1. Mo2SnSe6 (Cm, monoclinic), (001) in-plane biaxial strain of -2.4%: TM density of states N(E) averaged over approximately EF ± 0.2 eV 0.316 states/eV per atom
2. Sr2Bi2O7 (Imma, orthorhombic): r²SCAN with spin–orbit coupling (remark: The undoped crystal's own electrons and holes change the coefficient by 10 μV/K or more up to 10¹⁸ per cm³ at 600 K and up to 10¹⁹ at 900 K, and the second set's often at heavier doping and lower temperature too. Those values, of which some even have their sign reversed, hang on the gap, and on giving electrons and holes the same relaxation time. r2SCAN usually makes a gap too narrow. HSE06 gives these bands a gap of 1.71 eV) σ/τ at zero doping and T = 600 K 0.0034 ×10¹⁸ per Ω m s, σ/τ at zero doping and T = 900 K 0.086 ×10¹⁸ per Ω m s